Simulation summary

Ag6GeCrS8 (Pm) was studied in PET-OMat-S (machine-learned potential), where its unit cell volume (16 atoms) equals 360.2 Å³ and its volume per atom equals 22.51 Å³.